Calculated properties

According to r²SCAN with HSE06's shift, melt-quenched amorphous tin indium magnesium oxide (In/(Sn+In+Mg) = 0.29, Mg/(Sn+In+Mg) = 0.21) (remark: a learned potential made the glass) has a n(633 nm) of 2.028.